r2SCAN run on Ba3O2(O2) (C2/m) finished: total spin moment = 0.00 μB per formula unit
r2SCAN run on Na2InGaSe4 (P2/m) finished: total spin moment = 0.00 μB per formula unit